First-principles data

formula  space group  theory  remark  result
Mg30NiNbO32  P4/mmm, #123  r²SCAN+U  -  conventional cell volume 602.2 Å³; number of formula units Z 1
Hf2TaNi  P4/mmm  DFT (r2SCAN)  -  volume of the conventional unit cell 71.64 Å³; number of formula units Z 1; volume per atom 17.91 Å³
Se  Pm-3m  r²SCAN+rVV10  -  volume of the conventional unit cell (1 atom) 22.00 Å³
ReO2I2  I4/mmm, #139  r²SCAN+rVV10  -  cell volume V (Z = 2) 234.4 Å³
BaRhAl4Si2  P4/mmm, #123  HSE12s  -  unit cell volume (8 atoms) 150.4 Å³
monoclinic Ni4B3  -  SevenNet-0 (machine-learned potential)  -  unit cell volume 237.2 Å³; number of atoms in the cell 28; volume per atom 8.471 Å³
Hg2SnGeP4  I-4, #82  hybrid DFT (HSE06)  -  cell volume 381.3 Å³; number of atoms in the cell 16
BiRuO3  R3c, #161  DFT-PBEsol  -  unit cell volume (hexagonal axes, 30 atoms) 353.6 Å³
IrSi2  Fm-3m  DFT-PBEsol  -  unit-cell volume 182.7 Å³; number of formula units Z 4; volume per atom 15.23 Å³
YbBr2  Pnnm  DFT-PBEsol  doubtful: two programs disagree under PBEsol  cell volume V 184.1 Å³; number of formula units Z 2
Cu2MgO4  Imma, #74  r²SCAN+U  -  conventional cell volume 278.6 Å³; number of atoms in the cell 28
Nb6AgHg3  Amm2  hybrid DFT (HSE06)  -  volume of the unit cell (Z = 2) 373.9 Å³
Fe5Co4Al  P4/mmm, #123  DFT (r2SCAN)  -  volume of the unit cell (40 atoms) 465.2 Å³
Pr2PdGeRu2O12  P312, #149  r²SCAN+rVV10  -  unit cell volume (18 atoms) 232.4 Å³; volume per atom 12.91 Å³
CrMnCoSi  F-43m, #216  DFT-PBEsol  doubtful  unit cell volume 175.0 Å³; number of atoms in the cell 16; volume per atom 10.94 Å³
anhydrous sodium alum (NaAl(SO4)2)  C2/m, #12  hybrid DFT (HSE06)  -  cell volume V 288.5 Å³; number of formula units Z 2; volume per atom 12.02 Å³